Calculated properties

Mg₂ZnO₃ in Immm, #71 | DFT-HSE06 | volume of the conventional unit cell: 113.5 Å³ | number of formula units Z: 2
Y₄Pd₅Pt in C2/m, #12 | DFT-r2SCAN | volume of the conventional unit cell: 407.4 Å³ | number of formula units Z: 2
Fe₂ZnGaAl₂ in Amm2, #38 | DFT-PBEsol | volume of the conventional unit cell: 149.5 Å³ | number of atoms in the cell: 12 | volume per atom: 12.46 Å³
CsRbMgI₄ in I4mm, #107 | PET-OMAD-S (machine-learned potential) | volume of the conventional unit cell: 607.7 Å³ | number of atoms in the cell: 14
C₁₂H₁₁HgI₂N₉O in P-1, #2 | r²SCAN+rVV10 | volume of the conventional unit cell: 896.4 Å³ | number of atoms in the cell: 72 | volume per atom: 12.45 Å³
InSn in Cmme, #67 | DFT-PBE | volume of the conventional unit cell: 223.6 Å³ | number of atoms in the cell: 8
Ag2ClI in I-42d | PBEsol+D3(BJ) (remark: doubtful: it relaxed to a cell whose proportions differ from the given one's by over 8%) | volume of the conventional unit cell: 458.3 Å³ | number of atoms in the cell: 16
KNa₂ZnH₅ in Immm, #71 | WC | volume of the conventional unit cell: 232.9 Å³ | number of atoms in the cell: 18 | volume per atom: 12.94 Å³
Heusler Co₂MnGe | vdW-DF-cx | volume of the conventional unit cell (Z = 4): 181.8 Å³ | volume per atom: 11.36 Å³
DyHf₂Zr in Pmm2, #25 | DFT-PBEsol | volume of the conventional unit cell: 92.41 Å³ | number of formula units Z: 1
Tl₃La₂HoSe₆ in C2/m, #12 | r²SCAN+rVV10 | volume of the conventional unit cell (24 atoms): 731.8 Å³ | volume per atom: 30.49 Å³
Ag₂GeSeS₂ in Cmc2₁, #36 | r²SCAN+rVV10 | volume of the conventional unit cell: 554.6 Å³ | number of formula units Z: 4